## In₂SnPb in F222
GGA-PBEsol results
mean atomic volume: 27 Å3/atom

## IrNiAg₃Ru₂ in Cm
HSE06 hybrid DFT results
mean atomic volume: 15 Å3/atom

## Fe₂CoGe in P4/mmm, ε_biax = +1% in the (100) plane
PET-OMat-S (machine-learned potential) results
mean atomic volume: 12 Å3/atom

## NiCu₂Al₄ in I4/mmm
r2SCAN meta-GGA results
mean atomic volume: 14 Å3/atom

## Hf₂MoPt in Fm3̄m
PET-OMAD-S (machine-learned potential) results
mean atomic volume: 17 Å3/atom

## BaErCuSe₃ in Cmcm
HSE06 hybrid DFT results
mean atomic volume: 26 Å3/atom

## tetragonal CaFeAsF
r2SCAN meta-GGA results
mean atomic volume: 16 Å3/atom

## Hf₂MoIn in P4/mmm, under an applied pressure of 2 GPa
WC results
mean atomic volume: 19 Å3/atom

## C₅FeSe₅ in C2/c
rVV10 results
mean atomic volume: 24 Å3/atom

## ScCuIn in P6₃/mmc
SevenNet-l3i5 (machine-learned potential) results
mean atomic volume: 19 Å3/atom

## PdPtFe6 in P-6m2
r2SCAN meta-GGA results
mean atomic volume: 13 Å3/atom

## BaNiCo₃O₈ in R3̄m
r2SCAN meta-GGA results
mean atomic volume: 13 Å3/atom